We ran r²SCAN+U on Fe3(AsO4)2(O2)4 in P1, No. 1 and found that its elastic constant (C45) is -1.1 GPa, its elastic constant (C46) is -6.7 GPa and its elastic constant (C56) is -3.1 GPa.

We ran PBEsol+DMFT at 600 K with a fixed double counting on the Mn-Au compound Mn3Au in P63/mmc, No. 194 (double counting: fixed, kelvin: 600) and found that its magnetic ions' share of the states at the poorer edge of the gap by DMFT, taken as 0 if there is no gap or a wide band sets it is 0.00 % and its mean lasting moment of the Mn atoms by DMFT is 3.70 μB.

When the Hf-Ni-Zn compound Hf4NiZn in P4/mcc, No. 124 is calculated with DFT-r2SCAN, the permittivity at 633 nm (ε1) is -6.9 and the permittivity at 633 nm (ε2) is 18.

When Cs2BiSb2 (cesium bismuth antimonide) in Fmmm, No. 69 is calculated with r²SCAN+rVV10, the hole mass (along b) is 0.35 m_e, the hole mass (along a) is 0.56 m_e and the hole mass (along c) is 0.79 m_e.

When Rb3BaAc2O6 in C2/m is calculated with DFT-r2SCAN, the calculated band gap with spin-orbit coupling is 0.00 eV.

We ran r²SCAN+SOC on conduction electrons in ordered HgSe0.25S0.75 in Pmn21, No. 31 (remark: The undoped crystal's own electrons and holes change the coefficient by 10 μV/K or more up to 10¹⁸ per cm³ at 300 K, up to 10¹⁹ at 600 K and up to 10¹⁹ at 900 K, and the second set's often at heavier doping and lower temperature too. Those values hang on the overlap, and on giving electrons and holes the same relaxation time. r2SCAN can close a real gap) and found that its Seebeck coefficient at 300 K (doping 1e+18 per cm³) is -64 μV/K and its Seebeck coefficient at 300 K (doping 1e+19 per cm³) is -46 μV/K.

When C10H16O4S2 in P-1, No. 2 is calculated with r²SCAN+rVV10, the mean on site force constant (C) is 786 N/m, the mean on site force constant (H) is 227 N/m, the mean on site force constant (O) is 471 N/m and the mean on site force constant (S) is 277 N/m.

When MgCd3S2Se2 in R3m, No. 160 is calculated with DFT-PBEsol, the calculated band gap is 0.88 eV.

When the V_Si defect in Zn2Si2AsP3 in C2, No. 5 (growth conditions giving the lowest defect formation energy) is calculated with r²SCAN with HSE06 band edges (remark: further charges may be stable), the formation energy with Fermi level at valence band top (charge -4) is 9.16 eV.

We ran DFT-r2SCAN on InAlGaP3 (indium aluminum gallium phosphide) in Cc, No. 9 and found that its energy of formation is -0.54 eV per atom.

When Ba3YN3 (barium yttrium nitride) in R3m, No. 160 is calculated with DFT-r2SCAN, the density is 5.26 g/cm³, the energy above competing phases is 173 meV/atom, the cohesive energy is 4.35 eV/atom and the states at Fermi level is 0.45 per eV per atom.

When Mg2TiTa2N6 (magnesium titanium tantalum nitride) in C2/m, No. 12 is calculated with r²SCAN+SOC (remark: The undoped crystal's own electrons and holes change the coefficient by 10 μV/K or more up to 10¹⁸ per cm³ at 900 K, and the second set's often at heavier doping and lower temperature too. Those values hang on the gap, and on giving electrons and holes the same relaxation time. r2SCAN usually makes a gap too narrow. HSE06 gives these bands a gap of 1.65 eV), the undoped Seebeck coefficient with scattering by density of states (600 K) is -212 μV/K and the undoped Seebeck coefficient with scattering by density of states (900 K) is -184 μV/K.

When Zr6CO2 in P-31m, No. 162 is calculated with DFT-r2SCAN, the unscreened plasma energy of free electrons is 2.80 eV, the lowest plasmon is 16.35 eV, the sunlight absorbed by an opaque piece is 49 %, the daylight through a 10 nm film is 30 %, the width of hyperbolic range is 0.00 eV and the mean interband ε2 from 800 to 2500 nm is 28.

When Cs3Ge2Cl7 in I4/mmm, No. 139 is calculated with r²SCAN+rVV10, the energy above hull is 18 meV/atom, the cohesive energy is 3.34 eV/atom and the density is 3.51 g/cm³.

When 2H-Si (biaxial ε∥ = -0.75%, (0001) plane) is calculated with PET-OMat-S (machine-learned potential), the lowest optical phonon at the zone centre (negative if imaginary) is 109.6 cm⁻¹, the mean lattice thermal conductivity at 300 K is 110.4 W/(m K), the lattice thermal conductivity across the c axis at 300 K is 114.5 W/(m K), the lattice thermal conductivity along the c axis at 300 K is 102.2 W/(m K) and the mean lattice thermal conductivity at 300 K with a single isotope of each element is 116.4 W/(m K). When unstrained Si (Fd-3m) is measured, the thermal conductivity is 150 W/(m K) (bulk) and the thermal conductivity is 157 W/(m K) (intrinsic, pure). When unstrained Si (diamond, Fd-3m) is measured, the thermal conductivity is 1.5 W/(cm K).

When RbCdAuS2 in Pcca is calculated with r²SCAN+rVV10, the shear modulus is 8.8 GPa, the Young's modulus is 23.5 GPa, the Poisson ratio is 0.34, the density is 5.73 g/cm³, the hydrostatic bulk modulus is 24.0 GPa and the universal anisotropy index is 1.5.

We ran DFT-r2SCAN on La3Ga3Ge (lanthanum gallium germanide) in Imm2, No. 44 and found that its net moment is 0.15 μB per atom.

When the Ti_Al defect in zincblende AlN is calculated with DD-RSH-CAM (remark: further charges may be stable), the transition level above valence band (+1/0) is 3.85 eV.

When a (101)-oriented surface of marcasite-type NiSb2 (outermost layer Sb, subsurface Ni) is calculated with DFT-r2SCAN, the tensile surface stress averaged over directions is 0.1 N/m.

We ran DFT-r2SCAN on LaIrSn2 in Cmcm and found that its reflectance (450 nm) is 39 %, its reflectance (550 nm) is 45 %, its reflectance (633 nm) is 48 % and its reflectance (650 nm) is 47 %.

When the Co-Ni-Ir compound CoNi8Ir2 in C2/m, No. 12 is calculated with DFT-r2SCAN, the states at Fermi level with spin-orbit coupling is 1.04 per eV per atom and the cohesive energy with spin-orbit coupling is 4.89 eV/atom.

When the H_i defect in α-Mg2C3 is calculated with r²SCAN with HSE06 band edges, the unpaired electrons (charge +1) is 0.00, the unpaired electrons (charge 0) is 1 and the unpaired electrons (charge -1) is 0.00.

When BaNiN (barium nickel nitride) in P42/mmc, No. 131 is calculated with DFT-r2SCAN (remark: the magnetic order is undecided), the largest atomic moment is 0.10 μB, the magnetisation is 0.03 T, the size of the spin polarisation at Fermi level is 7 % and the lead of parallel spins over the best other order is 1 meV per magnetic atom.

When ScB12H12 in C2/c is calculated with DFT-r2SCAN, the net moment is 0.00 μB per atom.